Computed values

crystal & symmetry & functional & remark & result \\
\hline
trigonal titanium tantalum aluminum carbide (Ti₃Ta₂AlC₂) & P3m1, No. 156 & DFT-PBEsol & - & unit-cell volume 112.7 Å³; number of formula units Z 1 \\
hexagonal lanthanum zinc nitride (LaZn₃N₃) & P6₃/mmc, No. 194 & DFT-r2SCAN & - & unit-cell volume 186.3 Å³; number of atoms in the cell 14; volume per atom 13.31 Å³ \\
orthorhombic hafnium titanium silicide (HfTiSi₂) & Pmc2₁, No. 26 & SevenNet-l3i5 (machine-learned potential) & - & unit-cell volume 129.6 Å³; number of formula units Z 2 \\
full-Heusler ScPt₂Sn & - & DFT-r2SCAN & - & unit-cell volume 283.5 Å³; number of formula units Z 4 \\
ZrTiO4 & I-4m2 & rigid-ion Morse (force field) & - & unit-cell volume 155.0 Å³; number of atoms in the cell 12; volume per atom 12.91 Å³ \\
trigonal tantalum tungsten nitride (TaWN) & P3m1, No. 156 & AM05 & - & unit-cell volume 37.86 Å³; number of atoms in the cell 3 \\
hexagonal Sc₃IrGa₂Al₃ intermetallic & P6̄2m, No. 189 & N12 & - & unit-cell volume (Z = 1) 154.0 Å³ \\
monoclinic InAg₂Sn₄ intermetallic & C2/m, No. 12 & PET-OMat-S (machine-learned potential) & - & unit-cell volume (Z = 2) 363.1 Å³ \\
Nb3Au & Fm-3m & DFT-PBE & - & unit-cell volume (Z = 4) 287.2 Å³ \\
orthorhombic Mn₂SeTe & Pmmn, No. 59 & DFT-PBEsol & not the ground state & unit-cell volume 157.6 Å³; number of formula units Z 2 \\
orthorhombic chromium gold nitride (Cr₂AuN) & Pmmn, No. 59 & PET-OMat-S (machine-learned potential) & not the ground state & unit-cell volume 96.74 Å³; number of atoms in the cell 8 \\
monoclinic Bi₂GeTeO₈ & P2/c, No. 13 & DFT-r2SCAN & - & unit-cell volume (Z = 2) 294.7 Å³; volume per atom 12.28 Å³ \\
monoclinic scandium cobalt gallium germanide (Sc₂CoGaGe) & C2/m, No. 12 & DFT-r2SCAN & - & unit-cell volume 341.3 Å³; number of formula units Z 4 \\
tetragonal strontium bismuth niobium oxide (Sr₂BiNbO₆) & I4/m, No. 87 & revTPSS & - & unit-cell volume 300.7 Å³; number of atoms in the cell 20 \\
tetragonal La₄Ru₄Si₃Ge & I4mm, No. 107 & DFT-PBEsol & - & unit-cell volume (24 atoms) 502.5 Å³ \\
K2MnP2 & Ibam & DFT-r2SCAN & - & unit-cell volume 552.6 Å³; number of atoms in the cell 20; volume per atom 27.63 Å³ \\
monoclinic copper hafnium selenide (Cu₂HfSe₃) & P2₁/m, No. 11 & r2SCAN+D3(BJ) & - & unit-cell volume 255.2 Å³; number of formula units Z 2 \\
tetragonal nickel aluminum silicide (Ni₆AlSi) & P4/mmm, No. 123 & optB88-vdW & - & unit-cell volume 88.22 Å³; number of atoms in the cell 8 \\
AuGaSe2 & P42/m & DFT-PBEsol & - & unit-cell volume 233.3 Å³; number of formula units Z 2 \\
monoclinic LaWO₄I & Pc, No. 7 & r2SCAN+U & - & unit-cell volume 499.2 Å³; number of formula units Z 4; volume per atom 17.83 Å³ \\
tetragonal zirconium hafnium oxide (ZrHfO₄) & P4̄m2, No. 115 & PW91 & - & unit-cell volume 68.74 Å³; number of atoms in the cell 6 \\
rhombohedral La₂FeSn intermetallic & R3m, No. 160 & DFT-PBEsol & not the ground state & unit-cell volume (hexagonal axes, Z = 3) 292.2 Å³ \\
rhombohedral BiSF & R3̄m, No. 166 & r2SCAN+rVV10 & - & unit-cell volume (hexagonal axes, 18 atoms) 391.3 Å³ \\
tetragonal cadmium mercury sulfide (Cd₄HgS₅) & I4̄m2, No. 119 & PET-OMat-S (machine-learned potential) & - & unit-cell volume (20 atoms) 526.2 Å³ \\
orthorhombic BaY₂Hg₄ intermetallic & Immm, No. 71 & SevenNet-l3i5 (machine-learned potential) & - & unit-cell volume (Z = 2) 418.0 Å³ \\
cubic hafnium molybdenum silicide (Hf₆MoSi) & Pm3̄, No. 200 & DFT (LDA) & - & unit-cell volume 148.6 Å³; number of atoms in the cell 8 \\
tetragonal PbGeP₂ & I4̄2d, No. 122 & DFT-PBEsol & - & unit-cell volume (16 atoms) 366.9 Å³ \\
Sn2Sb2Se5 & P-3m1 & DFT-r2SCAN & - & unit-cell volume (Z = 1) 250.9 Å³; volume per atom 27.88 Å³ \\
orthorhombic MgHg₄S₄Se & Imm2, No. 44 & vdW-DF3-opt2 & - & unit-cell volume 519.8 Å³; number of formula units Z 2 \\
Mg(HSeO3)2 & P21/c & r2SCAN+rVV10 & - & unit-cell volume (Z = 2) 258.9 Å³ \\
rhombohedral Ac₂AsSe & R3̄m, No. 166 & DFT-r2SCAN & - & unit-cell volume (hexagonal axes, 12 atoms) 390.1 Å³; volume per atom 32.51 Å³ \\
hexagonal beryllium (Be) & P6₃/mmc, No. 194 & DFT-PBEsol & - & unit-cell volume (2 atoms) 15.71 Å³; volume per atom 7.854 Å³ \\